First-principles data

Compound; Symmetry; System; Method; Remark; Result; measured
GaCoBi2O6; Cm; -; HSE06; -; calculated band gap 2.73 eV; -
GaMn2ZnO6; P1; -; r²SCAN+U; -; calculated least direct gap 0.41 eV; -
SnAu2Tb2; P4/mbm; -; r2SCAN; -; "mean Bader basin volume (Tb) 17.1 Å³; mean Bader basin volume (Au) 26.8 Å³; mean Bader basin volume (Sn) 29.5 Å³"; -
Lu2Mo3O12; Pbcn; Mg on Lu's site; r²SCAN with HSE06 band edges; -; "unpaired electrons (charge +1) 0.00; unpaired electrons (charge 0) 1; unpaired electrons (charge -1) 0.00"; -
Sc2AuGa2; P4/mbm; (100) surface, ending in Sc over Ga; r2SCAN; -; tensile surface stress averaged over directions 3.8 N/m; -
FrZnCmSe3; Cmcm; -; HSE06; -; "calculated least direct gap 2.95 eV; calculated band gap with spin-orbit coupling 2.75 eV"; -
AgIn5Se8 (001) covered by cubic C (100); -; -; r²SCAN+rVV10; -; shortest distance across 1.81 Å; -
(310) Zr3Hf6O surface; Cmc2_1; -; r2SCAN; -; surface energy 2.05 J/m²; -
Ga2InAg5; Immm; -; r2SCAN; -; "interband ε2 (3 eV) 6.8; interband ε2 (5 eV) 3.5"; -
Au4PtPd; Amm2; -; r2SCAN; -; "interband ε2 (3 eV) 11; interband ε2 (5 eV) 5.2"; -
PtLa2Si; P2_1/m; -; r2SCAN; -; volume 26.1 Å³ per atom; -
cubic Mg2Si; -; at 3 GPa; HSE12s; -; calculated band gap 0.43 eV; Mg2Si (cubic, Fm-3m) at ambient pressure: band gap 0.77 eV
Cu2La2O2TeSe; P4mm; positive charge carriers (holes); r²SCAN + SOC; -; "highest power factor over relaxation time (300 K) 4.8 ×10¹⁰ W/(m K² s); highest power factor over relaxation time (600 K) 16 ×10¹⁰ W/(m K² s); highest power factor over relaxation time (900 K) 29 ×10¹⁰ W/(m K² s)"; -
CuCdSe2O6; P2_1/c; -; PBEsol; -; formation energy -0.88 eV per atom; -
CuPtSr; Imma; -; r2SCAN; -; "absorption of a small sphere in water (400 to 700 nm) 20 μm²/μm³; absorption of a small sphere in water (700 to 1350 nm) 5.0 μm²/μm³"; -
GaNi12B5; Immm; -; r2SCAN; -; formation energy -0.27 eV per atom; -
orthorhombic LaInO3; Pnma; Co on In's site; r²SCAN with HSE06 band edges; -; "unpaired electrons (charge +3) 3; unpaired electrons (charge +2) 2; unpaired electrons (charge +1) 1; unpaired electrons (charge 0) 0.00; unpaired electrons (charge -1) 3"; -
Cs2Sr(N3)4; Cmcm; -; HSE06; -; calculated band gap 5.21 eV; -
BaSF; C2/m; -; r²SCAN shifted to the HSE06 gap; -; "refractive index at 589 nm (along b) 1.87; refractive index at 589 nm (at 23° from c) 1.91; refractive index at 589 nm (at 37° from a) 2.07"; -
LaCO; C2/m; n-type carriers; HSE06 + SOC; -; "Seebeck coefficient at 600 K (doping 1e+18 per cm³) -710 μV/K; Seebeck coefficient at 600 K (doping 1e+19 per cm³) -511 μV/K; Seebeck coefficient at 600 K (doping 1e+20 per cm³) -314 μV/K; Seebeck coefficient at 600 K (doping 1e+21 per cm³) -131 μV/K"; -
vysotskite (PdS); -; at 600 K; r2SCAN; -; "median free path (heat carriers) 68 nm; median speed (heat carriers) 2.5 km/s; median lifetime (heat carriers) 25 ps"; -
GaZnAgS3; Cm; Ag_Zn defect, in the growth that favours it most; r²SCAN with HSE06 band edges; -; formation energy with Fermi level in mid gap 0.05 eV; -
ZnCu2SiTeS3; Cm; Ni_Zn defect, in the growth that favours it most; r²SCAN with HSE06 band edges; further charges may be stable; formation energy with Fermi level in mid gap 0.77 eV; -
Tl5U2Br12; C2/m; -; r²SCAN+U; -; "states at the Fermi level per eV per atom of its element (Tl 6s) 0.007; states at the Fermi level per eV per atom of its element (Tl 6p) 0.004; states at the Fermi level per eV per atom of its element (U 6d) 0.025; states at the Fermi level per eV per atom of its element (U 5f) 3.21; states at the Fermi level per eV per atom of its element (Br 4p) 0.046"; -